Computed values

ScAlN₂ (#156), at 10 GPa by r2SCAN -> lowest optical phonon at the zone centre (negative if imaginary) 54.16 cm⁻¹
RhPt₂Cu (#47), lattice fixed to that of CoPt₂Cu by HSE06 -> lowest optical phonon at the zone centre (negative if imaginary) 104.3 cm⁻¹
GaSb (gallium antimonide), shear strain of +4.5% between the [110] and [001] directions by MACE-MPA-0 (machine-learned potential) -> lowest optical phonon at the zone centre (negative if imaginary) 196.3 cm⁻¹
Ta₃NbAs₄O₄ (#1) by MACE-MPA-0 (machine-learned potential) -> lowest optical phonon at the zone centre (negative if imaginary) 65.92 cm⁻¹